Formula	Symmetry	Functional	Energy above the convex hull [meV/atom]	Cohesive energy per atom [eV per atom]	Density of states at the Fermi energy [per eV per atom]	Bare Sommerfeld coefficient [mJ/(mol K²)]	Crystal density [g/cm3]
Sc₅MgZr₂	P-1	DFT (r2SCAN)	93	4.08	1.17	22.00	3.72